Simulation summary

crystal; symmetry; functional; result
Ba8Sb5Cl; I-4, no. 82; HSE06; "calculated least direct gap 1.43 eV; calculated band gap with spin-orbit coupling 1.25 eV; calculated least direct gap with spin-orbit coupling 1.25 eV"
SnZrSi2Se6; R3, no. 146; HSE06; calculated least direct gap 1.88 eV